DFT results

- In2 Zn1 Zr3 (#123), neutral O_i, periodic cell with 24 atoms: r²SCAN largest shift of a host atom 0.248 Å
- ordered CsMg0.5Cd0.5P (#115), neutral Cs_i, periodic cell with 24 atoms: r²SCAN largest shift of a host atom 0.576 Å